Calculated properties

Compound & Symmetry & Method & Result \\
\hline
InZnGe & #2 & DFT (PBEsol) & volume of the unit cell 117.7 Å³; number of atoms in the cell 6 \\
Ta2Au & C2/m & hybrid DFT (HSE06) & volume of the unit cell 213.6 Å³; number of atoms in the cell 12 \\
Nb2Ba5O10 & #36 & DFT (r2SCAN) & volume of the unit cell 1166 Å³; number of formula units Z 4 \\
Pt2BaB2 & #139 & DFT (r2SCAN) & volume of the unit cell (Z = 2) 177.6 Å³; volume per atom 17.76 Å³ \\
Cr2HgS4 & #227 & BEEF-vdW & volume of the unit cell (56 atoms) 1130 Å³ \\
bct C & #139 & SevenNet-0 (machine-learned potential) & volume of the unit cell 48.11 Å³; number of atoms in the cell 8 \\
Heusler GaNi2V & - & hybrid DFT (HSE06) & volume of the unit cell 189.1 Å³; number of atoms in the cell 16 \\
Al4CuCo5 & #123 & DFT (r2SCAN) & volume of the unit cell (10 atoms) 113.2 Å³ \\
CaRbAs & #216 & r²SCAN+rVV10 & volume of the unit cell 371.8 Å³; number of atoms in the cell 12 \\
Mo3O8 & #11 & r²SCAN+U & volume of the unit cell (Z = 2) 306.2 Å³ \\
GaZnY2 & #38 & hybrid DFT (HSE06) & volume of the unit cell 190.7 Å³; number of formula units Z 2 \\
FeNi5Li2O8 & #65 & r²SCAN+U & volume of the unit cell 283.5 Å³; number of formula units Z 2; volume per atom 8.860 Å³ \\
SnMg2SiN4 & #121 & DFT (PBEsol) & volume of the unit cell (16 atoms) 193.5 Å³; volume per atom 12.09 Å³ \\
Co2YSi2 & #139 & SG4 & volume of the unit cell (10 atoms) 142.1 Å³ \\
In3Ni2La3 & #189 & DFT (r2SCAN) & volume of the unit cell (Z = 1) 200.6 Å³ \\
Ga5InBP7 & #160 & HSE12s & volume of the unit cell (hexagonal axes) 832.1 Å³; number of formula units Z 3; volume per atom 19.81 Å³ \\
PuSc2Li3S6 & #12 & DFT (r2SCAN) & volume of the unit cell (Z = 2) 459.4 Å³ \\
Ti2Nb2CN2 & #44 & r²SCAN+SOC & volume of the unit cell 162.9 Å³; number of atoms in the cell 14 \\
GaInY4N2 & #187 & PET-OMat-S (machine-learned potential) & volume of the unit cell 164.5 Å³; number of atoms in the cell 8 \\
Hf3BN & #160 & MACE-MPA-0 (machine-learned potential) & volume of the unit cell (hexagonal axes, 15 atoms) 226.8 Å³ \\
Ir4La3Si4 & #71 & DFT (PBE) & volume of the unit cell (Z = 2) 434.5 Å³ \\
FeB-type NiY & - & r²SCAN0 & volume of the unit cell 159.0 Å³; number of formula units Z 4 \\
Rb2LiIrBr6 & P-3m1 & DFT (r2SCAN) & volume of the unit cell 305.2 Å³; number of atoms in the cell 10 \\
NaAuS & #63 & PET-OMAD-S (machine-learned potential) & volume of the unit cell (12 atoms) 273.0 Å³ \\
Zn4TeO7 & F-43m & DFT (PBEsol) & volume of the unit cell 632.1 Å³; number of formula units Z 4 \\
W5SrGe3 & #2 & DFT (r2SCAN) & volume of the unit cell (72 atoms) 1400 Å³ \\
AlMg15Te16 & #12 & DFT (r2SCAN) & volume of the unit cell 4351 Å³; number of atoms in the cell 128; volume per atom 33.99 Å³ \\
Cs3GeSb3 & #8 & MACE-MPA-0 (machine-learned potential) & volume of the unit cell (Z = 2) 609.4 Å³ \\
Cu2ZrSi2 & #139 & DFT (r2SCAN) & volume of the unit cell (Z = 2) 142.5 Å³ \\
InHgAsSe & #115 & DFT (PBE) & volume of the unit cell (Z = 4) 486.9 Å³; volume per atom 30.43 Å³ \\
beta-GaS & - & r²SCAN+rVV10 & volume of the unit cell 172.2 Å³; number of formula units Z 4 \\
In2IrBa & #160 & DFT (PBEsol) & volume of the unit cell (hexagonal axes, Z = 3) 330.5 Å³ \\